Calculated properties

defect chalcopyrite cadmium gallium selenide by PBEsol, with the gap widened to HSE06's -> high-frequency dielectric constant with the band gap corrected to the HSE06 value 6.5, total (electronic + ionic) dielectric constant with the gap shifted to that of HSE06 9.7
zinc-blende beryllium telluride by PBEsol, with the gap widened to HSE06's -> high-frequency dielectric constant with the band gap corrected to the HSE06 value 6.8, total (electronic + ionic) dielectric constant with the gap shifted to that of HSE06 7.7